Simulation summary

Task: estimate the PET-MAD-S 1.6 (machine-learned potential) result for chalcopyrite zinc silicon nitride (+2% biaxial strain in the (110) plane).
Answer: lowest zone-center optical phonon frequency (negative if imaginary) 178.6 cm⁻¹

Task: estimate the r2SCAN result for yttrium rhodium sulfide (Y5RhS4) in I4/mmm, No. 139.
Answer: lightness in the CIE L*a*b* color space 65, redness (a*) 13, b* -5 and C* 14

Q: What does G0W0 with spin-orbit coupling give for strontium cadmium arsenide (SrCd2As2) in P-3m1, No. 164?
A: The computed band gap Eg is 0.90 eV.

Q: What does HSE06 give for copper zinc gallium telluride (CuZn2GaTe4) in I-42m, No. 121?
A: The total magnetic moment per atom is 0.00 μB per atom.

Q: What does r2SCAN+rVV10 give for Cd3AsI3 in Pm, No. 6?
A: The n(I 5p) per atom summed over filled states is 5.6 and the iodine 5p band centre (filled states only, valence band top at zero) is -2.44 eV.

Q: What does HSE06 give for Sr2ScNbO6 in P21/c?
A: The computed min. direct gap is 4.61 eV and the bandgap calculated with spin–orbit coupling (SOC) is 4.57 eV.

Task: estimate the r2SCAN result for europium bismuth oxide (Eu3BiO7) in P-1, No. 2.
Answer: energy above the convex hull 0.0 meV per atom, cohesive energy 5.14 eV atom⁻¹, D_calc 8.08 g cm⁻³ and E_form (SOC) -2.505 eV atom⁻¹

Task: estimate the r2SCAN result for iron cobalt germanide (FeCo14Ge) in P4/mmm, No. 123.
Answer: n(Ge 4p) per atom summed over filled states 3.3 and barycentre of the filled part of the Ge 4p band referenced to the Fermi energy -5.02 eV

Q: What does r2SCAN give for intermetallic Ni2TaSn in P63/mmc, No. 194?
A: The n(Sn 5p) per atom summed over filled states is 3.1 and the barycentre of the filled part of the Sn 5p band referenced to the Fermi energy is -4.12 eV.

Task: estimate the r2SCAN result for Cd substituting for In (site 2 of 2) in YSc2In3Te6 in C2/m (1 in 9).
Answer: cell parameter a 7.441 Å, unit cell dimension b 12.85 Å, c-axis lattice parameter 8.308 Å, average bond length at the dopant site (6 nearest neighbors) 3.320 Å and atomic volume change ΔΩ/Ω0 -0.694 %

Q: What does HSE06 give for calcium vanadium oxide (CaV3O5) in Cmcm, No. 63?
A: The total magnetic moment per atom is 0.00 μB per atom.

Q: What does r2SCAN with HSE06 band edges give for a missing Cd atom in cadmium beryllium sulfide (CdBeS2) in I-42d, No. 122 (in the growth that favours it most) (remark: further charges may be stable)?
A: The formation energy for EF in the middle of the band gap is 1.09 eV.